## Sc4FeCo in P4/mmm, No. 123
PBEsol+DMFT results
electronic specific heat coefficient: 15.612 mJ/(mol K²)